DFT results

CaHSeI [Pnma] was studied in r2SCAN+rVV10, where its density ρ equals 3.61 g/cm^3, its E_compound − E_competing phases equals 4 meV atom⁻¹ and its crystal binding energy relative to isolated atoms equals 3.45 eV per atom.

Co₂BaCsO₅ [Cm] was studied in r2SCAN+U, where its density ρ equals 5.11 g/cm^3 and its E_compound − E_competing phases equals 96 meV atom⁻¹.

Within r2SCAN+rVV10, GaNi₂Zr₂Sb [P4̄m2] is found to have a density ρ of 7.62 g/cm^3 and a crystal binding energy relative to isolated atoms of 5.38 eV per atom.

CuKF₄ [I4/mcm] was studied in r2SCAN meta-GGA, where its density ρ equals 3.24 g/cm^3, its E_compound − E_competing phases equals 23 meV atom⁻¹ and its crystal binding energy relative to isolated atoms equals 3.51 eV per atom.

BaLi₂KTe₄ [I4mm] was studied in r2SCAN meta-GGA, where its density ρ equals 4.61 g/cm^3, its E_compound − E_competing phases equals 11 meV atom⁻¹, its crystal binding energy relative to isolated atoms equals 3.13 eV per atom and its total DOS at the Fermi energy equals 0.16 per eV per atom.

Within DFT (PBE), Li₅NBr₂ [P4/mmm] is found to have a density ρ of 2.09 g/cm^3, an E_compound − E_competing phases of 125 meV atom⁻¹ and a crystal binding energy relative to isolated atoms of 2.88 eV per atom.

Within r2SCAN meta-GGA, Zn₃Y₂P₄ [P2₁/m] is found to have a density ρ of 4.59 g/cm^3, an E_compound − E_competing phases of 45 meV atom⁻¹, a crystal binding energy relative to isolated atoms of 3.87 eV per atom and a total DOS at the Fermi energy of 0.12 per eV per atom.

Bi₃O₂S₃ [I4/mmm] was studied in r2SCAN+rVV10, where its density ρ equals 7.63 g/cm^3, its E_compound − E_competing phases equals 31 meV atom⁻¹ and its crystal binding energy relative to isolated atoms equals 3.66 eV per atom.

LiHf2AsS3 [P-1] was studied in r2SCAN meta-GGA, where its density ρ equals 5.94 g/cm^3, its E_compound − E_competing phases equals 24 meV atom⁻¹ and its crystal binding energy relative to isolated atoms equals 5.25 eV per atom.

Within r2SCAN+D4, HfTeSe [P3m1] is found to have a density ρ of 7.44 g/cm^3 and an E_compound − E_competing phases of 8 meV atom⁻¹.

Within r2SCAN meta-GGA, Ba₂RuO₆B [R3̄m] is found to have a density ρ of 5.92 g/cm^3 and a crystal binding energy relative to isolated atoms of 5.72 eV per atom.

NiCo₂LaB₂ [Cmmm] was studied in DFT (PBEsol), where its density ρ equals 8.35 g/cm^3 and its total DOS at the Fermi energy equals 0.36 per eV per atom.

BiAgO₂ [P2₁/m] was studied in r2SCAN meta-GGA, where its density ρ equals 8.08 g/cm^3.

Within r2SCAN+rVV10, AuNaBr₄ [I4/mcm] is found to have a density ρ of 5.24 g/cm^3, an E_compound − E_competing phases of 41 meV atom⁻¹ and a crystal binding energy relative to isolated atoms of 2.51 eV per atom.

Within DFT (PBEsol), hexagonal close-packed Zr is found to have a density ρ of 6.736 g/cm^3, a mean NN distance of 3.152 Å, a lattice parameter along the a axis of 3.185 Å, a unit-cell edge length c of 5.119 Å and an average distance from the Zr site to its 12 nearest neighbors of 3.168 Å. Experiment gives Zr (P63/mmc) a density of 6.57 g/cm³ (hcp, 293 K) and a = 3.23 Å (hexagonal).

CuBr [P63/mmc] was studied in r2SCAN meta-GGA, where its density ρ equals 5.35 g/cm^3 and its crystal binding energy relative to isolated atoms equals 2.90 eV per atom. Experimentally, CuBr (F-43m) has a cohesive energy of 132.8 kcal/mol. Experimentally, CuBr (zincblende, F-43m) has a density of 5.17 g/cm³.